Computed values

Calculations on Al$_{2}$S$_{2}$Se$_{2}$Zn (space group C2, monoclinic) with DFT-HSE06 yield a calculated bandgap energy of 3.55 eV. Calculations on ordered Sn$_{1.5}$Si$_{1.5}$Pb (space group Amm2, orthorhombic) with HISS yield a softest optical mode frequency at q = 0 (negative if unstable) of 28.77 1/cm. Calculations on CuIr$_{5}$S$_{8}$ (space group F$\bar{4}$3m, cubic) with DFT-r2SCAN yield an average Bader charge of Cu of 0.57 e, an average Bader charge of Ir of 0.56 e and an average Bader charge of S of -0.42 e. With DFT-r2SCAN, we obtain for double perovskite CaO$_{6}$Sr$_{2}$Te a ratio of bulk modulus to shear modulus of 1.87, a longitudinal speed of sound of 6.30 km s⁻¹, a transverse acoustic velocity of 3.52 km s⁻¹, an average sound velocity of 3.91 km s⁻¹, a Debye temp. of 484 K and an amorphous limit of the lattice thermal conductivity of 1.3 W/(m K). Calculations on B$_{4}$Ir$_{3}$Ru$_{2}$Y$_{2}$ (space group Fmmm, orthorhombic) with DFT-r2SCAN yield a CIELAB lightness L* of 75, a CIELAB a* of 1, a b* (CIELAB color) of 0.00 and a chroma C* of 1. With DFT-HSE06, we obtain for Br$_{2}$ClFr$_{3}$ (space group P$\bar{3}$m1, trigonal) a calculated smallest direct gap of 5.19 eV, a calculated E$_{g}$ (with SOC) of 4.86 eV and a calculated E$_{g}$^dir (with SOC) of 4.97 eV. Calculations on MgCu6Al6 (space group Immm) with DFT-r2SCAN yield a modulus of rigidity of 60.4 GPa, a Young's modulus of elasticity of 155 GPa, a ν of 0.28, a ρ$_{calc}$ of 5.22 g/cm³, a K of 120 GPa and a universal anisotropic index of 0.24. With DFT-r2SCAN, we obtain for the (1 0 0) face of CaS$_{7}$SbY$_{6}$ (space group F$\bar{4}$3m, cubic) a surface energy γ of 0.54 J/m^2.